wurtzite ZnO (space group P63mc), at 12 GPa | PBEsol (remark: doubtful) | direction-averaged CLTE at 300 K: -0.837 ×10⁻⁶ K⁻¹ [experimental value: ZnO (wurtzite, P63mc) at ambient pressure: linear thermal expansion coefficient = 6.77 10⁻⁶/K]
clausthalite (lead(II) selenide) | PBEsol (remark: doubtful) | direction-averaged CLTE at 300 K: 19.52 ×10⁻⁶ K⁻¹ [experimental value: linear thermal expansion coefficient = 19 10⁻⁶/K (rock-salt, 300 K)]
MgCdTe2 (space group P-4m2, tetragonal) | PBEsol (remark: doubtful) | direction-averaged CLTE at 300 K: 4.178 ×10⁻⁶ K⁻¹